Simulation summary

Formula; Space group; Case; Theory; Remark; Result
SrPt2Al; #62; -; DFT-r2SCAN; -; "interband ε2 (0.5 eV) 35; interband ε2 (0.75 eV) 39; interband ε2 (1 eV) 30; interband ε2 (1.25 eV) 32; interband ε2 (1.5 eV) 29; interband ε2 (2 eV) 20"
Ag2SiTe3; #36; holes; r²SCAN with spin–orbit coupling; The undoped crystal's own electrons and holes change the coefficient by 10 μV/K or more up to 10¹⁹ per cm³ at 900 K, and the second set's often at heavier doping and lower temperature too. Those values hang on the gap, and on giving electrons and holes the same relaxation time. r2SCAN usually makes a gap too narrow. HSE06 gives these bands a gap of 1.12 eV; "Seebeck coefficient at 600 K (doping 1e+18 per cm³) 592 μV/K; Seebeck coefficient at 600 K (doping 1e+19 per cm³) 399 μV/K; Seebeck coefficient at 600 K (doping 1e+20 per cm³) 220 μV/K; Seebeck coefficient at 600 K (doping 1e+21 per cm³) 76 μV/K"
wurtzite BeO; #186; F_O–B_Be pair; DFT-HSE06; "B_Be–F_O(-4) can rearrange into a lower defect; B_Be–F_O(-4) may not be converged; B_Be–F_O can rearrange into a lower defect; shallow levels aren't counted"; lowest stable charge -4 e
As3Se2; R-3m; -; r²SCAN+rVV10; metallic, and in good metals electrons carry most of the heat; "electronic thermal conductivity by Wiedemann Franz at 300 K (r2SCAN) 11 W/(m K); bulk over shear modulus 2.46; longitudinal sound speed 3.37 km/s; transverse sound speed 1.73 km/s; mean sound speed 1.94 km/s; Debye temperature 205 K; minimum lattice thermal conductivity 0.48 W/(m K)"
Rb2NaPaTe4; #10; -; r²SCAN+rVV10; -; "mean phonon frequency (Rb) 73 cm-1; mean phonon frequency (Na) 133 cm-1; mean phonon frequency (Pa) 100 cm-1; mean phonon frequency (Te) 88 cm-1"
YPdPtAl; #186; -; DFT-r2SCAN; -; "width of hyperbolic range 0.00 eV; mean interband ε2 from 800 to 2500 nm 39"
AgCu3O4; P42/m; -; r²SCAN+U; -; net moment 0.00 μB/atom
AgNiF6; P21/c; at 600 K; r²SCAN+U; -; "lattice thermal conductivity 3.6 W/(m K); isotopically pure lattice thermal conductivity 3.6 W/(m K); lattice thermal conductivity in 100 nm grains 3.1 W/(m K); lattice thermal diffusivity 1.1 mm²/s; isochoric heat capacity 3.19 MJ/(m³ K); heat capacity weighted anharmonic linewidth percent of frequency 6.4"
Ca2CoRhN2; #47; -; r²SCAN with spin–orbit coupling; -; "orbital moments (spins along c, Co) 0.061 μB; orbital moments (spins along c, Rh) 0.004 μB; orbital moments (spins along b, Co) 0.067 μB; orbital moments (spins along b, Rh) 0.007 μB"
La2CuPtO6; #14; -; DFT-r2SCAN; -; mean electron mass 2.60 m_e
YAg2Pb2; #139; -; SCAN+rVV10; -; calculated band gap 0.00 eV
NbOCl2; #12; -; HSE06+D3; -; calculated band gap 1.69 eV